When neutral V<sub>O</sub> in FeK<sub>2</sub>O<sub>6</sub>I (space group Fm-3m) (40-site supercell, all Δμ = 0 relative to the elemental phases) is calculated with DFT (r2SCAN) (remark: not the ground state), the ΔE<sub>f</sub> is 1.37 eV.